DFT results

With HSE06, we obtain for SrZnBiH (P3m1, no. 156) a conventional cell volume of 90.73 Å³ and a number of atoms in the cell of 4.

With PBE, we obtain for FeSi-type osmium monosilicide (P213, no. 198) a cell volume of 110.4 Å³ and a number of atoms in the cell of 8.

With r2SCAN, we obtain for Li7GaSi2 (R3m) a unit cell volume (hexagonal axes, 30 atoms) of 440.7 Å³.

With rev-vdW-DF2, we obtain for PtAgBr6 (C2/m, no. 12) a unit cell volume of 459.3 Å³, a number of atoms in the cell of 16 and a volume per atom of 28.71 Å³.

With PBE, we obtain for Cs5GdO4 (I-4, no. 82) a cell volume (Z = 2) of 722.4 Å³.

With PBEsol, we obtain for V3Cr4 (R-3, no. 148) a volume of the unit cell (hexagonal axes, Z = 6) of 494.8 Å³.

With LDA, we obtain for ST12 carbon a cell volume of 65.52 Å³, a number of atoms in the cell of 12 and a volume per atom of 5.460 Å³.

With r2SCAN, we obtain for dibarium silicide (Pnma, no. 62) a cell volume of 463.6 Å³ and a number of atoms in the cell of 12.

With SevenNet-l3i5 (machine-learned potential), we obtain for KTa3O8 (Pmmn) a volume of the unit cell of 386.4 Å³, a number of formula units Z of 2 and a volume per atom of 16.10 Å³.

With GFN1-xTB (tight binding), we obtain for Mo2S3Se (P-3m1) (remark: doubtful: it relaxed to a cell whose proportions differ from the given one's by over 8%) a volume of the unit cell of 222.1 Å³ and a number of atoms in the cell of 12.

Calculations on Ca4Ag2PbBi (R-3m) with PBE yield a volume of the unit cell (hexagonal axes) of 670.2 Å³, a number of formula units Z of 3 and a volume per atom of 27.93 Å³.

With SevenNet-l3i5 (machine-learned potential), we obtain for Sr3MgNb2O9 (P-3m1) a cell volume of 200.5 Å³, a number of atoms in the cell of 15 and a volume per atom of 13.37 Å³.